Ta2AuC (space group P63/mmc) was studied in r2SCAN, where its permittivity at 633 nm (ε1) equals -0.06 and its permittivity at 633 nm (ε2) equals 21.
NaLaGa4 (space group #187) was studied in r2SCAN, where its permittivity at 633 nm (ε1) equals 5.1 and its permittivity at 633 nm (ε2) equals 40.
Within r2SCAN, ZrRu3Al2 (space group P4/mmm) is found to have a permittivity at 633 nm (ε1) of 6.7 and a permittivity at 633 nm (ε2) of 13.
Within r2SCAN, Nb4RhC2 (space group #63) is found to have a permittivity at 633 nm (ε1) of -1.7 and a permittivity at 633 nm (ε2) of 23.
Within r2SCAN, EuRu4P12 (space group Im-3) is found to have a permittivity at 633 nm (ε1) of 18 and a permittivity at 633 nm (ε2) of 7.6.
Within r2SCAN, cubic nickel diphosphide is found to have a permittivity at 633 nm (ε1) of 25 and a permittivity at 633 nm (ε2) of 29.
Within r2SCAN, Sr2Mg3GaSn4 (space group #115) is found to have a permittivity at 633 nm (ε1) of 6.0 and a permittivity at 633 nm (ε2) of 21.
Within r2SCAN, NdIr2Si2 (space group #129) is found to have a permittivity at 633 nm (ε1) of -1.2 and a permittivity at 633 nm (ε2) of 15.
Within r2SCAN, Ca2Pt4AuGa3 (space group #115) is found to have a permittivity at 633 nm (ε1) of -6.9 and a permittivity at 633 nm (ε2) of 16.
Ag4BrF3 (space group #65) was studied in r2SCAN, where its permittivity at 633 nm (ε1) equals 5.7 and its permittivity at 633 nm (ε2) equals 0.26.
Within r2SCAN, Ti4GeN2S (space group #187) is found to have a permittivity at 633 nm (ε1) of -4.4 and a permittivity at 633 nm (ε2) of 22.
Within r2SCAN, Pd8BAs2 (space group #12) is found to have a permittivity at 633 nm (ε1) of -3.0 and a permittivity at 633 nm (ε2) of 18.
Mg5InGa6 (space group #71) was studied in r2SCAN, where its permittivity at 633 nm (ε1) equals -31 and its permittivity at 633 nm (ε2) equals 25.
NbCuGe (space group #129) was studied in r2SCAN, where its permittivity at 633 nm (ε1) equals 3.3 and its permittivity at 633 nm (ε2) equals 22.
Within r²SCAN+rVV10, Sr4Zn3Sb8 (space group #121) is found to have a permittivity at 633 nm (ε1) of 1.4 and a permittivity at 633 nm (ε2) of 2.6.
Hf2Zr2N3 (space group #12) was studied in r2SCAN, where its permittivity at 633 nm (ε1) equals -3.7 and its permittivity at 633 nm (ε2) equals 24.